Simulation summary

formula & space group & method & remark & result \\
\hline
tetragonal gallium scandium nitride GaSc$_4$N$_5$ & I4/m & PBEsol & - & unit cell volume 218.1 Å³; number of formula units Z 2; volume per atom 10.91 Å³ \\
cubic Laves phase HfZn$_2$ & - & revPBE+D3 & - & unit cell volume (24 atoms) 376.3 Å³ \\
chalcopyrite CGSe & I$\bar{4}$2d & MACE-MPA-0 (machine-learned potential) & - & cell volume V 363.2 Å³; number of formula units Z 4 \\
orthorhombic palladium vanadium sulfide PdVS$_2$ & Ibam & r²SCAN+rVV10 & - & unit cell volume (16 atoms) 307.7 Å³ \\
monoclinic AgC$_2$O$_2$ & P2$_1$/c & r²SCAN+rVV10 & - & unit cell volume 236.0 Å³; number of atoms in the cell 20 \\
hexagonal silver(III) fluoride (AgF$_3$) & P6$_1$22 & r2SCAN & - & unit cell volume (Z = 6) 337.9 Å³ \\
Fe3NbV2(PO4)6 & R3 & r²SCAN+U & - & unit cell volume (hexagonal axes) 1331 Å³; number of formula units Z 3 \\
trigonal intermetallic BaCaZn$_2$Sn$_2$ & P$\bar{3}$m1 & PET-OMat-S (machine-learned potential) & doubtful: it relaxed to a cell whose proportions differ from the given one's by over 8% & cell volume 168.1 Å³; number of formula units Z 1; volume per atom 28.02 Å³ \\
monoclinic cesium potassium copper bromide CsKCuBr$_4$ & P2$_1$/m & r²SCAN+U+rVV10 & - & unit cell volume 463.4 Å³; number of atoms in the cell 14 \\
rhombohedral cobalt chromium fluoride CoCrF$_6$ & R$\bar{3}$ & r2SCAN & - & volume of the conventional unit cell (hexagonal axes, Z = 3) 275.1 Å³ \\
monoclinic BiSbTe$_2$O$_7$ & C2/c & PBEsol & - & volume of the conventional unit cell (44 atoms) 692.9 Å³ \\
orthorhombic intermetallic LaZn$_2$Sn$_2$ & Cmcm & r2SCAN & - & volume of the conventional unit cell (20 atoms) 469.8 Å³ \\
orthorhombic niobium molybdenum selenide NbMoSe$_4$ & Pmmn & PBE+D3(BJ) & - & unit cell volume (Z = 2) 243.4 Å³ \\
monoclinic SrH$_4$O$_2$Br$_2$ & C2/m & MS0 & - & volume of the conventional unit cell (Z = 2) 383.5 Å³ \\
rhombohedral InGaPSb & R3m & PBEsol & - & cell volume V (hexagonal axes) 324.7 Å³; number of formula units Z 3 \\
triclinic NiTi$_7$(CO$_3$)$_{16}$ & P$\bar{1}$ & r2SCAN & - & cell volume 830.9 Å³; number of atoms in the cell 72; volume per atom 11.54 Å³ \\
monoclinic calcium lanthanum niobium oxide Ca$_2$LaNbO$_6$ & C2/m & PBEsol & - & conventional cell volume 280.8 Å³; number of atoms in the cell 20 \\
rhombohedral lead manganese chloride PbMnCl$_6$ & R$\bar{3}$m & r²SCAN+U+rVV10 & - & cell volume V (hexagonal axes, 24 atoms) 611.8 Å³ \\
orthorhombic Al$_4$NAs$_3$ & Amm2 & GFN1-xTB (tight binding) & doubtful: it relaxed to a cell whose proportions differ from the given one's by over 8% & cell volume V 292.1 Å³; number of atoms in the cell 16 \\
chalcopyrite NaPN$_2$ & - & PBE0 & - & cell volume V (16 atoms) 171.5 Å³ \\
triclinic KRu(PO$_4$)$_2$ & P$\bar{1}$ & r2SCAN & - & cell volume (12 atoms) 167.2 Å³; volume per atom 13.93 Å³ \\
monoclinic HfTeSe$_4$ & C2/m & LDA & - & volume of the unit cell 298.2 Å³; number of formula units Z 2 \\
monoclinic Hf$_2$TiS$_2$Se$_4$ & C2/m & rev-vdW-DF2 & - & volume of the conventional unit cell (18 atoms) 418.3 Å³; volume per atom 23.24 Å³ \\
hexagonal aluminum phosphide AlP$_2$ & P6/mmm & SOGGA & doubtful: it relaxed to a cell whose proportions differ from the given one's by over 8% & cell volume V (3 atoms) 43.79 Å³; volume per atom 14.60 Å³ \\